FeCO3 [C2/c]
functional: r2SCAN+U+V
average Hubbard interaction ⟨U⟩ by the linear-response (LR) method at the r2SCAN level: 6.52 eV
mean linear-response V (metal–ligand, r2SCAN): 0.80 eV

K3TaMn2P4 [Cm, no. 8], element: Mn
functional: r2SCAN+U+V
average Hubbard interaction ⟨U⟩ by the linear-response (LR) method at the r2SCAN level: 5.40 eV
mean linear-response V (metal–ligand, r2SCAN): 0.15 eV

FePdF5 [P-1, no. 2], element: Pd
functional: r2SCAN+U+V
average Hubbard interaction ⟨U⟩ by the linear-response (LR) method at the r2SCAN level: 5.03 eV
mean linear-response V (metal–ligand, r2SCAN): 1.29 eV